First-principles data

1. FeSi$_{5}$ (I4/mcm), -3% biaxial strain in the (001) plane, other dimensions held: PBEsol density of states N(E) averaged over approximately E$_{F}$ ± 0.4 eV 0.471 states/eV per atom, E(ε) − E(0) 28.09 meV/atom, mean in-plane normal stress in the tension-positive convention -12.57 GPa
2. Cd3Sn2PbAs3Sb3 (Cm): HSE06 density of states N(E) averaged over approximately E$_{F}$ ± 0.4 eV 0.064 states/eV per atom, energy relative to the composition-weighted average of CdSnAsSb and CdPbAsSb in their R3m forms -0.673 meV/atom
3. Ti2ZnN (P63/mmc), Pd substituting for Zn, 1 in 8: r2SCAN+rVV10 density of states N(E) averaged over approximately E$_{F}$ ± 0.4 eV 0.526 states/eV per atom
4. Au$_{4}$In$_{3}$Sb$_{3}$ (P3m1), $\mathrm{V_{Au}}^{×}$ defect (site 4 of 4), 30-atom cell: PBEsol density of states N(E) averaged over approximately E$_{F}$ ± 0.4 eV 0.373 states/eV per atom